Computed values

formula	space group	case	method	remark	result
TiCoPtCu	Pmmm	-	r²SCAN	-	Ti-3d N(EF) per eV per Ti atom 0.47; Co-3d N(EF) per eV per Co atom 0.24; Pt-5d N(EF) per eV per Pt atom 0.065; Cu-3d N(EF) per eV per Cu atom 0.082
LaCu₂Si₃	P6/mmm, no. 191	-	MACE-MPA-0 (machine-learned potential)	-	minimum optical phonon frequency ω_min at the Γ point (imaginary modes negative) 98.43 cm-1
ErBi₂O₄Cl	P4/mmm, no. 123	-	r²SCAN	-	average Bader volume per Er atom 12.3 Å^3; average Bader volume per Bi atom 19.8 Å^3; average Bader volume per O atom 13.0 Å^3; average Bader volume per Cl atom 28.2 Å^3
CuAlS₀.₅Te₁.₅	I4̄2d, no. 122	substitutionally disordered alloy	r²SCAN+rVV10	-	mean atomic volume 25 Å³/atom
alpha-cristobalite SiO₂	P4₁2₁2, no. 92	-	r²SCAN	-	valence band edge slope dE_v/dT at 300 K with fixed lattice parameters 0.42 meV/K; zero-point renormalization of the valence band maximum at fixed lattice parameters 393 meV; fixed-lattice ΔE_VBM(300 K) 471 meV
YScPd₁₄	P4/mmm, no. 123	-	r²SCAN	-	free-carrier plasma frequency 3.85 eV; root-mean-square Fermi velocity 3.33 ×10⁵ m/s; figure of merit ρ0λ 13.2 ×10⁻¹⁶ Ω m²; smallest principal plasma frequency 3.28 eV; max. plasma freq. 4.11 eV; ρλ along the most favorable axis 12.1 ×10⁻¹⁶ Ω m²
I4/mmm Bi2O2Te(101) on R-3m RbHoS2(11-20)	-	-	r²SCAN+rVV10	-	work of separation W_sep 0.70 J/m2; d_min (film–substrate) 2.23 angstrom
amorphous ITZO (Zn:Sn:In = 39:37:24)	-	-	r²SCAN+rVV10	a learned potential made the glass	density 6.418 g/cm3; modulus of elasticity 110.086 GPa; mean coordination of the cations 5.218; average bond length 2.069 angstrom; formation energy per atom (E_form) -1.701 eV per atom
CsPaWO6	Imma	-	r²SCAN	-	distance between the nearest tungsten and oxygen atoms 1.91 angstrom; distance between the nearest protactinium and oxygen atoms 2.15 angstrom; distance between the nearest cesium and oxygen atoms 3.37 angstrom
CrRh₁₂Ir₃	P4/mmm, no. 123	Ir-193 Mossbauer data	r²SCAN	-	mean isomer shift δ with respect to metallic iridium 0.68 mm/s
SrAgZn	C2/m	-	r²SCAN	-	Vzz at the Zn nucleus 2.28 ×10²¹ V/m²; quadrupole asymmetry parameter for zinc 0.07; magnitude of the Zn quadrupole coupling constant 6.71 MHz; highest nuclear quadrupole resonance frequency of zinc 2.01 MHz
NpO₂(SO₄)	P2₁/c, no. 14	-	r²SCAN	-	energy above the ground-state hull 0.0 meV per atom; cohesive energy 5.27 eV per atom; density 4.92 g/cm3; formation enthalpy with spin-orbit coupling -2.236 eV per atom
C₆H₆CdN₄	P1̄, no. 2	-	r²SCAN+rVV10	-	electron m* at 12° relative to [011] 5.9 mₑ; electron m* at 24° relative to [011̄] 8.8 mₑ; me* (18° from a*) 15 mₑ
TaWSi₄	C2/m, no. 12	-	r²SCAN	-	σ_abs/V for a small spherical nanoparticle in water at λ = 400–700 nm 6.7 μm²/μm³; σ_abs/V for a small spherical nanoparticle in water at λ = 700–1350 nm 6.0 μm²/μm³
PrIrGe	Pnma	(101) surface	r²SCAN	on (101), C next to Pr, H to Ir	final-state energy for CH₄ dissociation onto adjacent sites (r2SCAN) 0.14 eV
Zr₃RhZn₂	P4/mmm, no. 123	-	r²SCAN	-	bulk elastic modulus 131 GPa
C₁₁H₂₀Cl₃NO₃	P2₁, no. 4	-	r²SCAN+rVV10	-	electron effective mass 41.00 mₑ
AgMnSbO₄F₂	P2₁/c, no. 14	-	r²SCAN+U	-	total magnetic moment per atom 0.0 μB/atom
SrAgScS₃	P2₁/m, no. 11	-	r²SCAN	-	Vzz at the Sc nucleus -1.51 ×10²¹ V/m²; quadrupole asymmetry parameter for scandium 0.83; magnitude of the Sc quadrupole coupling constant 8.03 MHz; highest nuclear quadrupole resonance frequency of scandium 1.59 MHz
Ba₄Sn₂O	P2₁/m, no. 11	-	HSE06+SOC	-	S (undoped, highest-σ direction, 300 K) -15 uV/K; S (undoped, highest-σ direction, 600 K) -41 uV/K; S (undoped, highest-σ direction, 900 K) -43 uV/K; intrinsic thermopower along the second most conductive direction at 300 K -14 uV/K; intrinsic thermopower along the second most conductive direction at 600 K 30 uV/K; intrinsic thermopower along the second most conductive direction at 900 K 50 uV/K
Y₂IrO₆	P2₁/c, no. 14	-	r²SCAN	-	average net Bader charge per Y atom 2.28 e; average net Bader charge per Ir atom 2.23 e; average net Bader charge per O atom -1.13 e
Ti3Mn3SiAs2	P-62m	-	r²SCAN	-	formation energy from the elements -0.8 eV per atom
CdSe	P6₃mc, no. 186	vacancy on the Cd sublattice (V_Cd), site 2b at 1/3 2/3 0.25	r²SCAN+rVV10 with HSE06 band edges	further charges may be stable	ZPL energy for electron capture by the -1 charge state 0.57 eV; lattice relaxation energy for electron capture by the -1 charge state 0.40 eV; average phonon energy for electron capture in charge state -1 13 meV; lower bound on the HR factor for electron capture at charge -1 31.0; classical barrier for electron capture by multiphonon emission at a center of charge -1 0.02 eV
Li₄GdTcO₆	C2, no. 5	-	r²SCAN	-	electron effective mass at 2° from the c axis 34 mₑ; electron mass parallel to the b-axis 34 mₑ
PtCu2Zn	P4/mmm	(111) surface, ending in PtCu2Zn over PtCu2Zn	r²SCAN	-	outward displacement of the outermost Pt atoms relative to the slab centre -0.09 angstrom; outward displacement of the outermost Cu atoms relative to the slab centre -0.02 angstrom; outward displacement of the outermost Zn atoms relative to the slab centre 0.07 angstrom
stannite Cu2CdSiTe4	I-42m	-	r²SCAN+rVV10	-	total magnetic moment per atom 0.0 μB/atom
TaNi₈	I4/mmm, no. 139	-	r²SCAN	-	11 component of the elastic stiffness tensor in Voigt notation 375 GPa; 12 component of the elastic stiffness tensor in Voigt notation 114 GPa; 13 component of the elastic stiffness tensor in Voigt notation 192 GPa; 33 component of the elastic stiffness tensor in Voigt notation 306 GPa; 44 component of the elastic stiffness tensor in Voigt notation 138 GPa; 66 component of the elastic stiffness tensor in Voigt notation 59.2 GPa
YPt₂Sn(101̄0) slab	P6₃/mmc, no. 194	top layer YPt₂, then YPt₂	r²SCAN	-	work function 3.7 eV
stannite Ag₂ZnSnS₄	-	Sr-for-Ag substitution (Sr_Ag)	r²SCAN with HSE06 band edges	-	(+/0) thermodynamic transition level above the valence band edge 1.32 eV; (+/0) thermodynamic transition level below the conduction band edge 0.02 eV
vesignieite BaCu₃V₂O₈(OH)₂	C2/m, no. 12	-	r²SCAN	-	E(VB) − E(VB−1) in the spin channel of the valence-band maximum 0.16 eV
GdAu	Cmcm, no. 63	-	r²SCAN	-	interband imaginary permittivity ε″ at 0.5 eV 62; interband imaginary permittivity ε″ at 0.75 eV 63; interband imaginary permittivity ε″ at 1 eV 36; interband imaginary permittivity ε″ at 1.25 eV 29; interband imaginary permittivity ε″ at 1.5 eV 22; interband imaginary permittivity ε″ at 2 eV 14
CsMn₂V₂O₇Cl	Pma2, no. 28	-	r²SCAN+U	-	electron DOS effective mass 11 mₑ; NC (300 K) 9.5e+20 cm⁻³; splitting between the lowest CB and the next like-spin CB 0.00 eV; hole mass 8.1 mₑ; hole DOS effective mass 9.8 mₑ; effective density of states for holes at T = 300 K 7.7e+20 cm⁻³